Computed values

When β-CrPO4 (Cmcm, no. 63) is calculated with HSE06, the energy of formation is -2.35 eV/atom.
We ran r2SCAN on TiVGeC (P-3m1, no. 164) and found that its electrons per atom (filled shells, Ge 4p) is 2.9, its band centre from the Fermi level (filled shells, Ge 4p) is -3.49 eV, its electrons per atom (filled shells, C 2p) is 3.3 and its band centre from the Fermi level (filled shells, C 2p) is -4.13 eV.
When Ho6Ni2Ga (Immm, no. 71) is calculated with r2SCAN, the absorption of a small sphere in water (400 to 700 nm) is 18 μm²/μm³ and the absorption of a small sphere in water (700 to 1350 nm) is 5.0 μm²/μm³.
When Mg2ZnO3 (Immm) (+2.4% shear strain between [010] and [100]) is calculated with PBEsol, the lowest optical phonon at the zone centre (negative if imaginary) is 158.9 cm⁻¹, the mean lattice thermal conductivity at 300 K is 15.90 W/(m K) and the mean lattice thermal conductivity at 300 K with a single isotope of each element is 16.29 W/(m K).
When Cs2SeBr4Cl2 (I4/mmm, no. 139) (at a temperature of 300 K) is calculated with r2SCAN+rVV10, the frequency below which heat is carried (50%) is 34 cm-1 and the frequency below which heat is carried (90%) is 248 cm-1.
We ran r2SCAN on WFeRh2 (I4/mmm, no. 139) and found that its interband ε2 (3 eV) is 28 and its interband ε2 (5 eV) is 9.9.
We ran r2SCAN on La2Mg12Ag5 (R-3m, no. 166) and found that its electrons per atom (filled shells, La 5d) is 3.0, its band centre from the Fermi level (filled shells, La 5d) is -1.20 eV, its electrons per atom (filled shells, La 4f) is 0.1, its band centre from the Fermi level (filled shells, La 4f) is -0.88 eV, its electrons per atom (filled shells, Ag 4d) is 9.9 and its band centre from the Fermi level (filled shells, Ag 4d) is -5.13 eV.
When BaAg2SnSe2S2 (C2) is calculated with r2SCAN and r2SCAN+rVV10, the electronic permittivity is 6.64, the ionic permittivity is 6.29, the refractive index is 2.58, the birefringence is 0.263, the reflectance below the gap is 0.194 and the electronic polarisability is 32.7 Å³ per formula unit.